With r2SCAN, we obtain for rock-salt GaN (Fm-3m) a volume of the unit cell of 75.40 Å³ and a number of formula units Z of 4.

With r²SCAN+D3(BJ)-ATM, we obtain for tetragonal H4Lu2S2Sr (I4/mmm, #139) a volume of the unit cell of 258.8 Å³ and a number of atoms in the cell of 18.

Calculations on ZrTe2 (P-3m1) with LDA yield a volume of the unit cell of 82.94 Å³, a number of formula units Z of 1 and a volume per atom of 27.65 Å³.

With rVV10, we obtain for TaW2S4Se2 (Cm) a volume of the unit cell of 358.6 Å³, a number of atoms in the cell of 18 and a volume per atom of 19.92 Å³.

With PBE, we obtain for tetragonal GaIn2Sb3 (I-4m2, #119) a volume of the unit cell (Z = 2) of 411.7 Å³ and a volume per atom of 34.30 Å³.

With HISS, we obtain for tetragonal As2CuGa3Te2 (P-4m2, #115) a volume of the unit cell of 197.7 Å³ and a number of formula units Z of 1.

Calculations on trigonal N2Tl2Zr3 (P-3m1, #164) with r2SCAN yield a volume of the unit cell (Z = 1) of 122.0 Å³.

With r2SCAN, we obtain for TiPdAu2 (Pmmn) a volume of the unit cell of 129.1 Å³, a number of atoms in the cell of 8 and a volume per atom of 16.14 Å³.